C18Br2F10N2S2 (space group P2_1/c)
functional: r2SCAN+D3(BJ)
unit cell volume: 949.2 Å³
number of atoms in the cell: 68

La3TaSb5 (space group P6_3/mcm)
functional: r2SCAN+rVV10
unit cell volume (Z = 2): 496.6 Å³

Hf5Sb9 (space group P4/n)
functional: r2SCAN
unit cell volume (Z = 2): 676.2 Å³
volume per atom: 24.15 Å³

MnPd10 (space group C2/m)
functional: r2SCAN
remark: doubtful
unit cell volume (22 atoms): 328.3 Å³

NbPtS3Se (space group Pm)
functional: SCAN+rVV10
unit cell volume: 115.8 Å³
number of atoms in the cell: 6

Na2K2ZnBi2 (space group R-3m)
functional: optB88-vdW
unit cell volume (hexagonal axes, Z = 3): 836.5 Å³

LaScO3 (space group R3c)
functional: r2SCAN
unit cell volume (hexagonal axes, 30 atoms): 400.2 Å³

Cu3FePdNi3 (space group P4mm)
functional: HSE06
remark: doubtful: the cell isn't fully relaxed
unit cell volume: 100.5 Å³
number of atoms in the cell: 8